orthorhombic Cu8In2Zn (Immm, orthorhombic); r²SCAN; σ_abs/V for a small spherical nanoparticle in water at λ = 400–700 nm: 26 μm²/μm³; σ_abs/V for a small spherical nanoparticle in water at λ = 700–1350 nm: 1.4 μm²/μm³
monoclinic MgPdCm2O6 (P2_1/c, monoclinic); HSE06; theoretical band gap: 3.2 eV
rhombohedral Br6Rb3Sn (R-3, rhombohedral); r2SCAN+rVV10; me* (DOS): 2.2 mₑ; conduction band effective density of states Nc at room temperature: 8.4e+19 cm^-3; spacing of the two lowest CBs: 3.24 eV; hole effective mass: 7.7 mₑ; hole DOS mass mdh: 5.4 mₑ; effective density of states in the valence band at room temperature: 3.2e+20 cm^-3
Li4CoMn3O8 (C2/m); r2SCAN+U shifted to the HSE06 gap; theoretical absorption onset energy minus bandgap: 0.56 eV; optical absorption edge at 10 μm⁻¹ (direct transitions only): 2.96 eV; direct-transition absorption coefficient α(589 nm): 0.00 per μm; photovoltaic efficiency limit of a 0.5 μm film from direct optical transitions: 11.4 %
monoclinic Ba2LaNbO6 (C2/m, monoclinic), -2% uniaxial strain along [100]; PET-MAD-S 1.6 (machine-learned potential); frequency of the lowest Γ-point optical mode (negative values denote imaginary frequencies): 48.34 1/cm
BaLa2CuO5 (Pnma), temperature: 300; Boltzmann equation in PET-OMat, on a structure that the potential relaxed and DFT didn't; fractional contribution of the wave-like channel to κph at room temperature from the BTE using a machine-learning potential (MLP): 42.45 %; four-phonon scattering fraction for heat-carrying phonons at room temperature (BTE, MLIP): 13.1 %; mean free path above which phonons carry half of the heat at room temperature (Boltzmann transport, machine-learned potential): 3.2 nm; 300 K lattice thermal conductivity (LTC) along a from the Peierls–Boltzmann equation using a machine-learned potential: 1.31 W/mK; κph,b (300 K, MLIP + BTE): 1.51 W/mK; lattice thermal conductivity along [001] at room temperature obtained by solving the BTE with MLIP force constants: 1.01 W/mK
InO glass (atomic ratio In:O = 40:60), Cu interstitial defect; HSE06 (remark: this method missed its lab check; a learned potential made the glass; often inside a band); site-to-site standard deviation of the vertical transition level (+2 → +3) relative to the valence band maximum: 0.15 eV
Al-Y-B-O-N glass (cation ratio Al:Y:B = 74:16:10, N/(N+O) = 0.49); r²SCAN (remark: a learned potential made the glass); dielectric constant κ (static): 10.846
tetragonal Co2NiW (P4/mmm, tetragonal), neutral vacancy on the Co sublattice, 32-atom cell, from the pure elements; r²SCAN; E_form: 1.8 eV
orthorhombic CaIrO8Zr2 (Cmmm, orthorhombic), iridium-193 Mössbauer spectra; r²SCAN; isomer shift at Ir nuclei with respect to a metallic Ir absorber: 0.67 mm/s
cubic AsBa3Br3 (Pm-3m, cubic); PET-OMat-S (machine-learned potential); ΔEf: -1.9 eV atom⁻¹
Ca3Au2Bi2 (Cmmm); r2SCAN, with independent particles; extinction coefficient κ of the film at a wavelength of 248 nm: 2.00; film n at 248 nm: 1.46
cubic GeHgMg2 (Fm-3m, cubic); PET-OMAD-S (machine-learned potential); mean atomic volume: 20 Å3/atom
monoclinic BC3V6 (P2_1/m, monoclinic); r²SCAN; average atomic basin volume of vanadium from Bader analysis: 9.2 Å^3; average atomic basin volume of boron from Bader analysis: 11.5 Å^3; average atomic basin volume of carbon from Bader analysis: 11.0 Å^3
orthorhombic In3Mg3Sn2 (Pmmm, orthorhombic); r²SCAN; Fermi-level density of states: 0.40 per eV per atom
monoclinic B4LaMn4 (P2/c, monoclinic); r²SCAN; average atomic basin volume of lanthanum from Bader analysis: 19.8 Å^3; average atomic basin volume of manganese from Bader analysis: 10.6 Å^3; average atomic basin volume of boron from Bader analysis: 10.8 Å^3
tetragonal I4Li2Mn (I-42m, tetragonal); r2SCAN+U+rVV10; mean atomic volume: 35 Å3/atom
CaPt5Si2 (Immm); r²SCAN; mean atomic volume: 17 Å3/atom
cubic FeMoNbTa (F-43m, cubic); r²SCAN; interband contribution to ε2 at 3 eV: 23; interband contribution to ε2 at 5 eV: 15
Ca3In2O6 (Pmc21); r²SCAN; shear elastic modulus: 57 GPa; modulus of elasticity: 150 GPa
Si-Al-O-N glass (cation ratio Si:Al = 54:46, N/(N+O) = 0.11); r2SCAN+rVV10 (remark: a learned potential made the glass); mass density (ρ): 2.689 g/cm^3; modulus of elasticity: 111.901 GPa; avg. CN of cations: 4.148; average bond length: 1.721 angstrom; energy of formation ΔEf: -2.803 eV atom⁻¹
monoclinic MnO8Ta2Zn2 (C2/c, monoclinic), at 600 K; r2SCAN+U; κL along a in a single 100 nm grain: 1.5 W/mK; κL along b in a single 100 nm grain: 1.9 W/mK; c-axis lattice thermal conductivity of a single 100 nm grain: 2.5 W/mK
tetragonal Au2In2Lu (I4/mmm, tetragonal); r²SCAN; calculated density: 11.93 g/cm^3; mean distance to the closest neighbouring atom: 2.828 angstrom; unit cell dimension a: 4.141 angstrom; length of lattice vector c: 12.96 angstrom; mean distance between the lutetium site and the 16 closest atoms: 3.529 angstrom
Bi2O2Se(103)/InGaP2(100) [zincblende (110)] stack; r2SCAN+rVV10 with HSE06 band edges; ΔEv (Bi2O2Se relative to InGaP2): -0.66 eV